Within r2SCAN, cubic Li4CrF7 [F-43m, No. 216] is found to have a magnetic moment of 3.0 μB per formula unit.
tetragonal Zr3SiO8 [I-42m, No. 121] was studied in PBE0, where its magnetic moment equals 0.00 μB per formula unit.
Within optB88-vdW, tetragonal MnCuAl4 [I422, No. 97] (remark: another spin order may be lower) is found to have a magnetic moment of 1.11 μB per formula unit.
Within r2SCAN, monoclinic Rb2Ag2F9 [Cm, No. 8] (remark: the magnetic order is undecided) is found to have a magnetic moment of 1.00 μB per formula unit.
Within PBEsol+U, LiMnPO4 [Pnma] (remark: not the ground state) is found to have a magnetic moment of 5.00 μB per formula unit.
tetragonal CaBeO2 [I-42d, No. 122] was studied in r2SCAN, where its magnetic moment equals 0.00 μB per formula unit.
Within r2SCAN, monoclinic YNiHfN3 [C2/m, No. 12] is found to have a magnetic moment of 1.87 μB per formula unit.
Within PBEsol, tetragonal Hf4TaGe3 [I4/mcm, No. 140] is found to have a magnetic moment of 0.00 μB per formula unit.
Within PBEsol, orthorhombic BaYb2NiO5 [Immm, No. 71] (remark: 4f moments left out; other calculations of this phase find no net moment) is found to have a magnetic moment of 1.12 μB per formula unit.
Within r2SCAN+rVV10, rhombohedral Ti3VTe8 [R-3m, No. 166] is found to have a magnetic moment of 1.70 μB per formula unit.
Within r2SCAN+U, cubic AcFeO3 [Pm-3m, No. 221] is found to have a magnetic moment of 0.00 μB per formula unit.
Within r2SCAN, monoclinic Y2FeC2 [C2/m, No. 12] is found to have a magnetic moment of 0.00 μB per formula unit.
Within HSE06, rhombohedral ZnAl4As4Se [R3m, No. 160] is found to have a magnetic moment of 0.00 μB per formula unit.
rhombohedral Cs2AgI [R-3m, No. 166] was studied in PBE, where its magnetic moment equals 0.00 μB per formula unit.
Within r2SCAN, Ta2Cr3Ge [R-3m] is found to have a magnetic moment of 0.00 μB per formula unit.
MgHfO3 [R-3] was studied in r2SCAN0, where its magnetic moment equals 0.00 μB per formula unit.